DFT results

## monoclinic Al$_2$HF$_5$ (C2, No. 5)
DFT-PBEsol results
mean coefficient of linear thermal expansion at T = 300 K: 20.80 ppm/°C
heat-capacity-weighted average of the mode Grüneisen parameters at 300 K: 0.718
C$_p$ at 300 K: 140.00 J/(mol K)
entropy at 298.15 K: 126.48 J/(mol K)

## cubic Sc$_6$In$_2$O (Fm$\bar{3}$m, No. 225)
PET-OMAD-S (machine-learned potential) results
frequency of the lowest Γ-point optical mode (negative values denote imaginary frequencies): 107.3 cm^-1
mean coefficient of linear thermal expansion at T = 300 K: 11.85 ppm/°C
heat-capacity-weighted average of the mode Grüneisen parameters at 300 K: 1.401
C$_p$ at 300 K: 210.06 J/(mol K)
entropy at 298.15 K: 272.43 J/(mol K)

## triclinic NiU$_3$O$_{10}$ (P$\bar{1}$, No. 2)
r2SCAN+U results
vibrational entropy at 50 K: 24 J/(mol K)
vibrational entropy at 100 K: 87 J/(mol K)
vibrational entropy at 200 K: 214 J/(mol K)
vibrational entropy at 298 K: 316 J/(mol K)
vibrational entropy at 600 K: 531 J/(mol K)
vibrational entropy at 1000 K: 701 J/(mol K)

## Sr2RhCoSi2 (P-4m2), +2.4% biaxial strain in the (001) plane
PBEsol+DMFT results
electronic specific heat coefficient C$_{el}$/T: 10.200 mJ/(mol K²)

## tetragonal Sc$_3$Mg$_2$Zr (P4/mmm, No. 123)
DFT-r2SCAN results
E_above_hull: 10 meV atom⁻¹
cohesive energy: 3.56 eV/atom
density of states at the Fermi level: 0.82 per eV per atom
band-structure Sommerfeld coefficient γ$_{band}$: 11.58 mJ/(mol K²)
crystal density: 3.21 g/cm3

## Ru(TeO3)2 (P21/c)
DFT-r2SCAN results
heat capacity at constant volume (50 K): 37.8 J/(mol K)
heat capacity at constant volume (100 K): 77.4 J/(mol K)
heat capacity at constant volume (200 K): 135.0 J/(mol K)
heat capacity at constant volume (298 K): 169.2 J/(mol K)
heat capacity at constant volume (600 K): 207.0 J/(mol K)
heat capacity at constant volume (1000 K): 217.8 J/(mol K)

## monoclinic Au$_2$TeS (Cm, No. 8)
r2SCAN+rVV10 results
E_above_hull: 25 meV atom⁻¹
cohesive energy: 3.36 eV/atom
density of states at the Fermi level: 0.08 per eV per atom
band-structure Sommerfeld coefficient γ$_{band}$: 0.76 mJ/(mol K²)
crystal density: 9.52 g/cm3
formation energy with SOC: -0.051 eV/atom

## tetragonal VCuSi (P4/nmm, No. 129)
PET-MAD, harmonic, at constant volume, on a structure that the potential relaxed and DFT didn't results
harmonic heat capacity at 298 K by a learned potential: 65.4 J/(mol K)